{"formula": "hexagonal Ho₅Zr₃Ni₁₆As₁₂", "sg": "P6̄2m, hexagonal", "xc": "r2SCAN meta-GGA", "mean Bader charge (Ho) [e]": 1.66, "mean Bader charge (Zr) [e]": 1.64, "mean Bader charge (Ni) [e]": -0.17, "mean Bader charge (As) [e]": -0.87}
{"formula": "hexagonal Ba₃ScTe₅", "sg": "P6₃/mcm, hexagonal", "xc": "r²SCAN+rVV10", "mean Bader charge (Ba) [e]": 1.38, "mean Bader charge (Sc) [e]": 1.68, "mean Bader charge (Te) [e]": -1.17}
{"formula": "tetragonal Y₄MgRu₃", "sg": "P4/mmm, tetragonal", "xc": "r2SCAN meta-GGA", "mean Bader charge (Y) [e]": 1.42, "mean Bader charge (Mg) [e]": 0.87, "mean Bader charge (Ru) [e]": -2.18}
{"formula": "tetragonal NpI₄Cl", "sg": "I4/m, tetragonal", "xc": "r²SCAN+rVV10", "mean Bader charge (Np) [e]": 1.96, "mean Bader charge (I) [e]": -0.33, "mean Bader charge (Cl) [e]": -0.66}
{"formula": "MnWO4", "sg": "C2/c", "xc": "r²SCAN+U+rVV10", "mean Bader charge (Mn) [e]": 1.63, "mean Bader charge (W) [e]": 3.12, "mean Bader charge (O) [e]": -1.19}
{"formula": "tetragonal SrLaAu₂", "sg": "P4/mmm, tetragonal", "xc": "r2SCAN meta-GGA", "mean Bader charge (Sr) [e]": 1.36, "mean Bader charge (La) [e]": 1.48, "mean Bader charge (Au) [e]": -1.42}
{"formula": "trigonal Rb₃NaMn₂O₈", "sg": "P3̄m1, trigonal", "xc": "r²SCAN+U", "mean Bader charge (Rb) [e]": 0.88, "mean Bader charge (Na) [e]": 0.90, "mean Bader charge (Mn) [e]": 2.01, "mean Bader charge (O) [e]": -0.94}
{"formula": "rhombohedral PuPtH₆", "sg": "R3̄m, rhombohedral", "xc": "r2SCAN meta-GGA", "mean Bader charge (Pu) [e]": 1.69, "mean Bader charge (Pt) [e]": -0.04, "mean Bader charge (H) [e]": -0.28}
{"formula": "Tl2GeIBrCl2", "sg": "I4mm", "xc": "r²SCAN+rVV10", "mean Bader charge (Tl) [e]": 0.72, "mean Bader charge (Ge) [e]": 1.09, "mean Bader charge (I) [e]": -0.55, "mean Bader charge (Br) [e]": -0.63, "mean Bader charge (Cl) [e]": -0.67}
{"formula": "Mg3CdO4", "sg": "Pmn21", "xc": "r2SCAN meta-GGA", "mean Bader charge (Mg) [e]": 1.73, "mean Bader charge (Cd) [e]": 1.16, "mean Bader charge (O) [e]": -1.59}
{"formula": "hexagonal Mg₂Cu₃Ge", "sg": "P6₃/mmc, hexagonal", "xc": "r2SCAN meta-GGA", "mean Bader charge (Mg) [e]": 1.59, "mean Bader charge (Cu) [e]": -0.72, "mean Bader charge (Ge) [e]": -1.03}
{"formula": "C3H9SBr", "sg": "P21/m", "xc": "r²SCAN+rVV10", "mean Bader charge (C) [e]": -0.19, "mean Bader charge (H) [e]": 0.11, "mean Bader charge (S) [e]": 0.37, "mean Bader charge (Br) [e]": -0.77}
{"formula": "Sr6MgZn5", "sg": "Cmmm", "xc": "r2SCAN meta-GGA", "mean Bader charge (Sr) [e]": 1.21, "mean Bader charge (Mg) [e]": -0.66, "mean Bader charge (Zn) [e]": -1.32}
{"formula": "monoclinic Ca₄Y₃S₈", "sg": "C2/m, monoclinic", "xc": "r2SCAN meta-GGA", "mean Bader charge (Ca) [e]": 1.49, "mean Bader charge (Y) [e]": 1.96, "mean Bader charge (S) [e]": -1.48}
{"formula": "CaAu4Sn5", "sg": "Immm", "xc": "r2SCAN meta-GGA", "mean Bader charge (Ca) [e]": 1.48, "mean Bader charge (Au) [e]": -1.07, "mean Bader charge (Sn) [e]": 0.56}
{"formula": "orthorhombic CsCuBeS₂", "sg": "Cmme, orthorhombic", "xc": "r2SCAN meta-GGA", "mean Bader charge (Cs) [e]": 0.81, "mean Bader charge (Cu) [e]": 0.36, "mean Bader charge (Be) [e]": 1.68, "mean Bader charge (S) [e]": -1.42}
{"formula": "Ba4PtCu3", "sg": "Pmm2", "xc": "r2SCAN meta-GGA", "mean Bader charge (Ba) [e]": 1.06, "mean Bader charge (Pt) [e]": -1.55, "mean Bader charge (Cu) [e]": -0.90}
{"formula": "Rb2La2USe6", "sg": "C2/m", "xc": "r²SCAN+rVV10", "mean Bader charge (Rb) [e]": 0.81, "mean Bader charge (La) [e]": 1.85, "mean Bader charge (U) [e]": 2.01, "mean Bader charge (Se) [e]": -1.22}
{"formula": "tetragonal KTl₂TaSe₄", "sg": "I4̄2m, tetragonal", "xc": "r²SCAN+rVV10", "mean Bader charge (K) [e]": 0.82, "mean Bader charge (Tl) [e]": 0.54, "mean Bader charge (Ta) [e]": 1.81, "mean Bader charge (Se) [e]": -0.93}
{"formula": "monoclinic Sr₅Al₂Sn₅", "sg": "C2/m, monoclinic", "xc": "r2SCAN meta-GGA", "mean Bader charge (Sr) [e]": 1.35, "mean Bader charge (Al) [e]": 0.52, "mean Bader charge (Sn) [e]": -1.56}
{"formula": "MgTiPd2Sb2", "sg": "I-42d", "xc": "r2SCAN meta-GGA", "mean Bader charge (Mg) [e]": 1.63, "mean Bader charge (Ti) [e]": 1.49, "mean Bader charge (Pd) [e]": -1.21, "mean Bader charge (Sb) [e]": -0.35}
{"formula": "orthorhombic Sc₆Pd₅Cu", "sg": "Immm, orthorhombic", "xc": "r2SCAN meta-GGA", "mean Bader charge (Sc) [e]": 1.58, "mean Bader charge (Pd) [e]": -1.65, "mean Bader charge (Cu) [e]": -1.24}
{"formula": "tetragonal MnPt₃", "sg": "I4/mmm, tetragonal", "xc": "r2SCAN meta-GGA", "mean Bader charge (Mn) [e]": 1.11, "mean Bader charge (Pt) [e]": -0.37}
{"formula": "orthorhombic Zr₂Mn₂In", "sg": "Cmmm, orthorhombic", "xc": "r2SCAN meta-GGA", "mean Bader charge (Zr) [e]": 0.96, "mean Bader charge (Mn) [e]": -0.51, "mean Bader charge (In) [e]": -0.90}
{"formula": "TiCrSi", "sg": "P-62m", "xc": "r2SCAN meta-GGA", "mean Bader charge (Ti) [e]": 1.30, "mean Bader charge (Cr) [e]": 0.19, "mean Bader charge (Si) [e]": -1.50}
{"formula": "monoclinic C₁₄H₁₂BrNO₂", "sg": "Pc, monoclinic", "xc": "r²SCAN+rVV10", "mean Bader charge (C) [e]": 0.18, "mean Bader charge (H) [e]": 0.11, "mean Bader charge (O) [e]": -1.19, "mean Bader charge (N) [e]": -1.32, "mean Bader charge (Br) [e]": -0.10}
{"formula": "triclinic C₁₀H₁₀N₄O", "sg": "P1̄, triclinic", "xc": "r²SCAN+rVV10", "mean Bader charge (C) [e]": 0.26, "mean Bader charge (H) [e]": 0.19, "mean Bader charge (O) [e]": -1.25, "mean Bader charge (N) [e]": -0.81}
{"formula": "orthorhombic Y₂Ru₃Ga₄", "sg": "Fmmm, orthorhombic", "xc": "r2SCAN meta-GGA", "mean Bader charge (Y) [e]": 1.63, "mean Bader charge (Ru) [e]": -0.75, "mean Bader charge (Ga) [e]": -0.26}
{"formula": "tetragonal Y₂IrCu", "sg": "P4/mmm, tetragonal", "xc": "r2SCAN meta-GGA", "mean Bader charge (Y) [e]": 1.61, "mean Bader charge (Ir) [e]": -2.07, "mean Bader charge (Cu) [e]": -1.15}
{"formula": "orthorhombic K₇NbP₄", "sg": "Pmn2₁, orthorhombic", "xc": "r²SCAN+rVV10", "mean Bader charge (K) [e]": 0.74, "mean Bader charge (Nb) [e]": 1.45, "mean Bader charge (P) [e]": -1.66}
{"formula": "orthorhombic Ru₃AuAl₄", "sg": "Pmmm, orthorhombic", "xc": "r2SCAN meta-GGA", "mean Bader charge (Ru) [e]": -2.16, "mean Bader charge (Au) [e]": -1.73, "mean Bader charge (Al) [e]": 2.05}
{"formula": "tetragonal La₂Ir₄Ga₃Al", "sg": "P4̄m2, tetragonal", "xc": "r2SCAN meta-GGA", "mean Bader charge (La) [e]": 1.66, "mean Bader charge (Ir) [e]": -1.60, "mean Bader charge (Ga) [e]": 0.41, "mean Bader charge (Al) [e]": 1.83}